Computed values

r2SCAN meta-GGA run on ordered Cs0.5Li0.5GaH4 (R-3) finished: ⟨V_Bader⟩(Cs) = 39.0 Å3, ⟨V_Bader⟩(Li) = 4.0 Å3, ⟨V_Bader⟩(Ga) = 16.7 Å3, ⟨V_Bader⟩(H) = 13.2 Å3
r2SCAN meta-GGA run on Si3C (P-4m2) finished: ⟨V_Bader⟩(Si) = 13.5 Å3, ⟨V_Bader⟩(C) = 18.3 Å3
r²SCAN+rVV10 run on CrSeS (P2_1/m) finished: ⟨V_Bader⟩(Cr) = 9.5 Å3, ⟨V_Bader⟩(Se) = 24.5 Å3, ⟨V_Bader⟩(S) = 22.4 Å3
r²SCAN+U run on Mg14CoVO16 (Pmmm) finished: ⟨V_Bader⟩(Mg) = 4.5 Å3, ⟨V_Bader⟩(Co) = 8.8 Å3, ⟨V_Bader⟩(V) = 9.3 Å3, ⟨V_Bader⟩(O) = 13.7 Å3